First-principles data

MoS2/WSSe van der Waals heterostructure by r²SCAN+rVV10 with HSE06 band edges (remark: this method failed a lab check: barrier for holes) → valence band discontinuity ΔE_v (positive if higher in WSSe) 0.979 eV
In2Se3-tet/arsenene van der Waals heterostructure by r²SCAN+rVV10 with HSE06 band edges (remark: this method failed a lab check: barrier for holes) → valence band discontinuity ΔE_v (positive if higher in arsenene) -0.215 eV
CaI2/HfSSe van der Waals heterostructure by r²SCAN+rVV10 with HSE06 band edges (remark: this method failed a lab check: barrier for holes) → valence band discontinuity ΔE_v (positive if higher in HfSSe) 0.881 eV
ZrSSe/MoSTe van der Waals heterostructure by r²SCAN+rVV10 with HSE06 band edges (remark: unreliable, as it has next to no gap; this method failed a lab check: barrier for holes) → valence band discontinuity ΔE_v (positive if higher in MoSTe) 1.08 eV
Mo0.25W0.75Se2 on MoSe2 by r²SCAN+rVV10 with HSE06 band edges (remark: this method failed a lab check: barrier for holes) → valence band discontinuity ΔE_v (positive if higher in MoSe2) -0.287 eV
MoSi2N4/PtS2 van der Waals heterostructure by r²SCAN+rVV10 with HSE06 band edges (remark: this method failed a lab check: barrier for holes) → valence band discontinuity ΔE_v (positive if higher in PtS2) -0.914 eV
LaOCl/WSSe van der Waals heterostructure by r²SCAN+rVV10 with HSE06 band edges (remark: this method failed a lab check: barrier for holes) → valence band discontinuity ΔE_v (positive if higher in WSSe) 2.89 eV
PtTeS on SnSb2Te4 by r²SCAN+rVV10 with HSE06 band edges (remark: unreliable, as it has next to no gap; this method failed a lab check: barrier for holes) → valence band discontinuity ΔE_v (positive if higher in SnSb2Te4) 0.895 eV